DFT results

Calculations on ScNi4Zn2 (I4/mmm) with r2SCAN meta-GGA yield an energy above hull (E_hull) of 104 meV per atom, an E_coh of 3.91 eV atom⁻¹, an electronic DOS g(EF) of 0.66 per eV per atom, a γ_bare of 10.85 mJ/(mol K²) and a mass density of 7.67 g/cm³.
Calculations on Rh5Pt4Zn (Pmmm) with r2SCAN meta-GGA yield an energy above hull (E_hull) of 76 meV per atom, an E_coh of 5.22 eV atom⁻¹, an electronic DOS g(EF) of 1.48 per eV per atom, a γ_bare of 34.9 mJ/(mol K²), a mass density of 15.77 g/cm³ and a ΔEf with SOC of -0.089 eV atom⁻¹.